First-principles data

Calculations on ZrSiS4 (No. 141) with r²SCAN yield an arithmetic mean of the Voigt and Reuss shear moduli of 43.78 GPa, a Young's modulus (Voigt–Reuss–Hill average) of 112.6 GPa, a c11 of 142.5 GPa, a c12 of 30.96 GPa and a c13 of 62.02 GPa.

With MACE-MPA-0 (machine-learned potential), we obtain for Zn5Cu4 (No. 139) an arithmetic mean of the Voigt and Reuss shear moduli of 31.77 GPa, a Young's modulus (Voigt–Reuss–Hill average) of 86.23 GPa, a c11 of 159.0 GPa, a c12 of 52.75 GPa, a c13 of 95.18 GPa and a c33 of 105.0 GPa.

Calculations on In3GaN4 (No. 215) with PET-OMAD-S (machine-learned potential) yield an arithmetic mean of the Voigt and Reuss shear moduli of 60.18 GPa, a Young's modulus (Voigt–Reuss–Hill average) of 158.0 GPa, a highest Γ-point phonon frequency of the simulation cell of 590.9 cm^-1, a mixing enthalpy with respect to F-43m GaN and F-43m InN of 26.93 meV per atom, a Hill-averaged Poisson ratio of 0.313 and an empirically estimated Vickers hardness of 9.087 GPa.

With MACE-MPA-0 (machine-learned potential), we obtain for BaLaPd2Sb2 (No. 164) an arithmetic mean of the Voigt and Reuss shear moduli of 24.79 GPa, a Young's modulus (Voigt–Reuss–Hill average) of 65.17 GPa, a c11 of 114.5 GPa, a c12 of 64.32 GPa, a c13 of 38.57 GPa and a c33 of 59.95 GPa.

With PET-MAD-S 1.6 (machine-learned potential), we obtain for MgHf2 (No. 166) an arithmetic mean of the Voigt and Reuss shear moduli of 33.57 GPa, a Young's modulus (Voigt–Reuss–Hill average) of 86.65 GPa, a c11 of 126.5 GPa, a c12 of 53.32 GPa, a c13 of 28.71 GPa and a c33 of 146.4 GPa.

Calculations on Lu2Sc2S4BrCl3 (No. 42) with rVV10 yield an arithmetic mean of the Voigt and Reuss shear moduli of 20.03 GPa, a Young's modulus (Voigt–Reuss–Hill average) of 49.62 GPa, a highest Γ-point phonon frequency of the simulation cell of 345.6 cm^-1, a mixing enthalpy with respect to Pmm2 LuScS2Br2 and Pmm2 LuScS2Cl2 of 3.394 meV per atom and a Hill-averaged Poisson ratio of 0.239.

With SevenNet-l3i5 (machine-learned potential), we obtain for MoTi5ZrN7 (R3m) an arithmetic mean of the Voigt and Reuss shear moduli of 95.62 GPa, a Young's modulus (Voigt–Reuss–Hill average) of 257.7 GPa, a c11 of 404.9 GPa, a c12 of 198.7 GPa, a c13 of 231.0 GPa and a c33 of 404.7 GPa.

With PET-MAD-S 1.6 (machine-learned potential), we obtain for Zn4Pb2Se4TeS (No. 8) an arithmetic mean of the Voigt and Reuss shear moduli of 11.86 GPa, a Young's modulus (Voigt–Reuss–Hill average) of 31.50 GPa, a Hill-averaged Poisson ratio of 0.328, an aggregate compressional wave velocity V_P of 2.853 km/s, an aggregate shear-wave velocity V_S of 1.444 km/s and a Θ_D (elastic) of 158.7 K.

With PET-OMat-S (machine-learned potential), we obtain for V2Co3Pt (C2) an arithmetic mean of the Voigt and Reuss shear moduli of 78.65 GPa, a Young's modulus (Voigt–Reuss–Hill average) of 208.3 GPa, a Hill-averaged Poisson ratio of 0.324, an aggregate compressional wave velocity V_P of 5.318 km/s, an aggregate shear-wave velocity V_S of 2.712 km/s and a Θ_D (elastic) of 392.3 K.

With HSE06, we obtain for Al3NbO7 (No. 62) (remark: doubtful: the cell is unstable against strain in DFT) an arithmetic mean of the Voigt and Reuss shear moduli of 22.50 GPa, a Young's modulus (Voigt–Reuss–Hill average) of 60.13 GPa, a Hill-averaged Poisson ratio of 0.336, an aggregate compressional wave velocity V_P of 5.207 km/s, an aggregate shear-wave velocity V_S of 2.586 km/s and a Θ_D (elastic) of 369.1 K.

Calculations on cubic perovskite yttrium orthoaluminate with SevenNet-l3i5 (machine-learned potential) yield an arithmetic mean of the Voigt and Reuss shear moduli of 122.9 GPa, a Young's modulus (Voigt–Reuss–Hill average) of 305.8 GPa, a c11 of 336.1 GPa, a c12 of 131.0 GPa, a c44 of 138.6 GPa and a Hill-averaged Poisson ratio of 0.244.

Calculations on MgPtCuSn (No. 216) with PET-OMAD-S (machine-learned potential) yield an arithmetic mean of the Voigt and Reuss shear moduli of 19.37 GPa, a Young's modulus (Voigt–Reuss–Hill average) of 55.07 GPa, a c11 of 118.1 GPa, a c12 of 117.2 GPa, a c44 of 62.41 GPa and a Hill-averaged Poisson ratio of 0.422.

Calculations on MgAsSe3 (No. 148) with MACE-MPA-0+D3(BJ) (machine-learned potential) yield an arithmetic mean of the Voigt and Reuss shear moduli of 14.56 GPa, a Young's modulus (Voigt–Reuss–Hill average) of 37.03 GPa, a c11 of 71.55 GPa, a c12 of 21.84 GPa, a c13 of 10.91 GPa and a c33 of 33.44 GPa.

Calculations on LiSi2As3 (No. 44) with PBEsol yield an arithmetic mean of the Voigt and Reuss shear moduli of 25.00 GPa, a Young's modulus (Voigt–Reuss–Hill average) of 65.06 GPa, a Hill-averaged Poisson ratio of 0.301, an aggregate compressional wave velocity V_P of 4.848 km/s, an aggregate shear-wave velocity V_S of 2.587 km/s and a Θ_D (elastic) of 310.3 K.

With MACE-MPA-0 (machine-learned potential), we obtain for AuCu2Al (No. 123) an arithmetic mean of the Voigt and Reuss shear moduli of 46.61 GPa, a Young's modulus (Voigt–Reuss–Hill average) of 125.9 GPa, a c11 of 176.5 GPa, a c12 of 128.0 GPa, a c13 of 118.4 GPa and a c33 of 184.0 GPa.

Calculations on aluminum niobate (No. 216) with PBEsol yield an arithmetic mean of the Voigt and Reuss shear moduli of 20.56 GPa, a Young's modulus (Voigt–Reuss–Hill average) of 57.53 GPa, a c11 of 112.8 GPa, a c12 of 86.45 GPa and a c44 of 27.71 GPa.

Calculations on LiAg5Sb2O8 (No. 81) with r²SCAN yield an arithmetic mean of the Voigt and Reuss shear moduli of 12.79 GPa, a Young's modulus (Voigt–Reuss–Hill average) of 36.14 GPa, a highest Γ-point phonon frequency of the simulation cell of 688.7 cm^-1, a Hill-averaged Poisson ratio of 0.413, an aggregate compressional wave velocity V_P of 3.650 km/s and an aggregate shear-wave velocity V_S of 1.407 km/s.

With r²SCAN, we obtain for BaCa5Si2O2 (No. 44) an arithmetic mean of the Voigt and Reuss shear moduli of 33.33 GPa, a Young's modulus (Voigt–Reuss–Hill average) of 83.74 GPa, a highest Γ-point phonon frequency of the simulation cell of 401.3 cm^-1, a mixing enthalpy with respect to Imma Ca3SiO and Imma Ba3SiO of 66.67 meV per atom, a Hill-averaged Poisson ratio of 0.256 and an aggregate compressional wave velocity V_P of 5.712 km/s.

Calculations on Y2SSe2 (C2/m) with PET-MAD-S 1.6 (machine-learned potential) yield an arithmetic mean of the Voigt and Reuss shear moduli of 32.95 GPa, a Young's modulus (Voigt–Reuss–Hill average) of 79.49 GPa, a Hill-averaged Poisson ratio of 0.206, an aggregate compressional wave velocity V_P of 4.491 km/s, an aggregate shear-wave velocity V_S of 2.732 km/s and a Θ_D (elastic) of 297.1 K.

Calculations on Hg2STe (No. 122) with PBEsol yield an arithmetic mean of the Voigt and Reuss shear moduli of 14.60 GPa, a Young's modulus (Voigt–Reuss–Hill average) of 39.91 GPa, a c11 of 60.87 GPa, a c12 of 44.19 GPa, a c13 of 44.63 GPa and a c33 of 60.52 GPa.

With MACE-MPA-0 (machine-learned potential), we obtain for VMo5Si2 (No. 115) an arithmetic mean of the Voigt and Reuss shear moduli of 119.7 GPa, a Young's modulus (Voigt–Reuss–Hill average) of 311.6 GPa, a c11 of 464.9 GPa, a c12 of 173.1 GPa, a c13 of 161.8 GPa and a c33 of 438.3 GPa.

With HSE06, we obtain for Ca3Hg2P4 (No. 12) an arithmetic mean of the Voigt and Reuss shear moduli of 24.78 GPa, a Young's modulus (Voigt–Reuss–Hill average) of 65.05 GPa, a Hill-averaged Poisson ratio of 0.313, an aggregate compressional wave velocity V_P of 4.124 km/s, an aggregate shear-wave velocity V_S of 2.153 km/s and a Θ_D (elastic) of 254.9 K.

With SG4, we obtain for Na2Li2CaP2 (No. 166) an arithmetic mean of the Voigt and Reuss shear moduli of 28.87 GPa, a Young's modulus (Voigt–Reuss–Hill average) of 69.11 GPa, a c11 of 89.55 GPa, a c12 of 19.02 GPa and a c13 of 21.51 GPa.

With PET-OMAD-S (machine-learned potential), we obtain for Cd4ZnHgSe6 (No. 8) an arithmetic mean of the Voigt and Reuss shear moduli of 16.16 GPa, a Young's modulus (Voigt–Reuss–Hill average) of 43.96 GPa, a highest Γ-point phonon frequency of the simulation cell of 205.2 cm^-1, a mixing enthalpy with respect to P3m1 Cd2HgSe3 and P3m1 Cd2ZnSe3 of -1.370 meV per atom, a Hill-averaged Poisson ratio of 0.360 and an aggregate compressional wave velocity V_P of 3.493 km/s.

Calculations on MgHf3ZrZn (No. 139) with PET-OMat-S (machine-learned potential) yield an arithmetic mean of the Voigt and Reuss shear moduli of 31.86 GPa, a Young's modulus (Voigt–Reuss–Hill average) of 83.04 GPa, a highest Γ-point phonon frequency of the simulation cell of 223.9 cm^-1, a mixing enthalpy with respect to P4/mmm MgZr4Zn and P4/mmm MgHf4Zn of 5.645 meV per atom, a Hill-averaged Poisson ratio of 0.303 and an aggregate compressional wave velocity V_P of 3.501 km/s.

With PBEsol, we obtain for MgCdZnTe3 (No. 5) an arithmetic mean of the Voigt and Reuss shear moduli of 15.14 GPa, a Young's modulus (Voigt–Reuss–Hill average) of 40.59 GPa, a Hill-averaged Poisson ratio of 0.340, an aggregate compressional wave velocity V_P of 3.503 km/s, an aggregate shear-wave velocity V_S of 1.724 km/s and a Θ_D (elastic) of 182.0 K.

With PET-MAD-S 1.6 (machine-learned potential), we obtain for BaAgCuSi (No. 160) an arithmetic mean of the Voigt and Reuss shear moduli of 24.52 GPa, a Young's modulus (Voigt–Reuss–Hill average) of 63.78 GPa, a c11 of 101.9 GPa, a c12 of 39.06 GPa, a c13 of 31.44 GPa and a c33 of 77.49 GPa.

With SevenNet-0 (machine-learned potential), we obtain for cesium hexafluorohafnate (No. 225) an arithmetic mean of the Voigt and Reuss shear moduli of 4.94 GPa, a Young's modulus (Voigt–Reuss–Hill average) of 13.16 GPa, a c11 of 19.61 GPa, a c12 of 9.88 GPa, a c44 of 4.98 GPa and a Hill-averaged Poisson ratio of 0.333.

Calculations on MoFe8 (No. 139) with PET-OMat-S (machine-learned potential) yield an arithmetic mean of the Voigt and Reuss shear moduli of 80.18 GPa, a Young's modulus (Voigt–Reuss–Hill average) of 208.1 GPa, a c11 of 251.5 GPa, a c12 of 121.3 GPa, a c13 of 138.4 GPa and a c33 of 244.9 GPa.

With SevenNet-0 (machine-learned potential), we obtain for Rh2HgGa (No. 131) an arithmetic mean of the Voigt and Reuss shear moduli of 22.21 GPa, a Young's modulus (Voigt–Reuss–Hill average) of 63.58 GPa, a c11 of 167.5 GPa, a c12 of 157.5 GPa, a c13 of 142.5 GPa and a c33 of 172.3 GPa.

With PBEsol, we obtain for RbAgPtF6 (No. 149) an arithmetic mean of the Voigt and Reuss shear moduli of 7.42 GPa, a Young's modulus (Voigt–Reuss–Hill average) of 20.04 GPa, a c11 of 44.69 GPa and a c12 of 32.28 GPa.

With MACE-MPA-0+D3(BJ) (machine-learned potential), we obtain for AlPSe3 (C2/m) an arithmetic mean of the Voigt and Reuss shear moduli of 8.70 GPa, a Young's modulus (Voigt–Reuss–Hill average) of 22.63 GPa and a Hill-averaged Poisson ratio of 0.300.